Simulation summary

Calculations on Hf$_{5}$BN$_{4}$ (space group R$\bar{3}$m, No. 166) with phonons alone in r2SCAN, at 300 K yield an electron mean free path λ at 300 K (r2SCAN) of 4.9 nm.